According to GFN1-xTB (tight binding), Ag₆Si [R3̄m, no. 166] has a unit cell volume (hexagonal axes) of 387.9 Å³, a number of atoms in the cell of 21 and a volume per atom of 18.47 Å³.